| compound | space group | theory | remark | magnetic moment [μB per formula unit] |
|---|---|---|---|---|
| MgSnP₂ | I-42d | r²SCAN+rVV10 | - | 0.00 |
| Pr₃InN | Pm-3m | RPBE | other calculations of this phase find no net moment | 7.36 |
| Fe2Ru3CoAl6 | Amm2 | PBEsol | another spin order may be lower | 2.49 |
| Sr₄LaMn₅O₁₃ | Pm | PBE+U | other calculations of this phase find no net moment | 20.0 |
| AlCo₃Ge₂ | P6/mmm | r2SCAN | another spin order may be lower | 0.7 |
| Sc7TaMo12O48 | P1 | r2SCAN | the magnetic order is undecided | 2.00 |
| Zr₄GeAsTe₄ | P2/m | PBE | - | 0.00 |
| Mo2Fe21B6 | Fm-3m | r2SCAN | - | 46.42 |
| In₄Te₂Se | Pnnm | r²SCAN+rVV10 | - | 0.00 |
| CoAl2S4 | I-42m | r²SCAN+rVV10 | - | 0.00 |
| Cs2SrCuCl6 | I4/mmm | r²SCAN+rVV10 | - | 0.00 |
| cupric sulfate | F-43m | LDA | another spin order may be lower | 1.00 |
| RhIrB | Pnma | r2SCAN | - | 0.29 |
| KNaPbCl₆ | P2₁ | r²SCAN+rVV10 | - | 0.00 |
| TlSbF₈ | P-1 | r²SCAN+rVV10 | - | 0.00 |
| chromium aluminium carbide MAX phase | P6₃/mmc | revPBE | in its own antiferromagnetic order | 0.00 |
| PtNiO₂ | R-3m | PBEsol | not the ground state | 1.03 |
| NaLa₂FeO₆ | R-3 | HSE06 | other calculations of this phase find no net moment | 3.0 |
| KCu₆Cl₁₂ | R-3 | r²SCAN+U+rVV10 | - | 5.00 |
| LuAgSn | P-62m | r2SCAN | - | 0.00 |
| MoWFe₈ | Cmmm | LDA (VWN) | another spin order may be lower | 17.01 |
| RbNaGa2H4 | P21/m | r2SCAN | - | 0.00 |
| TiMo₄N₃ | P2₁/m | r2SCAN | - | 0.00 |
| V₂Si₄O₁₁ | P-1 | r²SCAN+U | the magnetic order is undecided | 0.00 |
| K₂CaSb₄O₁₂ | R-3 | r2SCAN | - | 0.00 |
| glaserite-type K₃ErV₂O₈ | P-3m1 | PBEsol0 | other calculations of this phase find no net moment | 3.00 |
| AgCrTe2 | R-3m | r²SCAN+SOC | other calculations of this phase find no net moment | 3.01 |
| VNbO₄ | P2₁/c | HSEsol | other calculations of this phase find no net moment | 2.00 |
| Fr₂CuF₅ | P4/mmm | HSE06 | another spin order may be lower | 2.0 |
| BaCaIrH₅ | P4mm | r2SCAN | - | 0.00 |
| MgHg₂ | I4/mmm | r2SCAN | - | 0.00 |
| MnAgIn₂Se₂S₂ | Fmm2 | v2-sregTM | another spin order may be lower | 4.36 |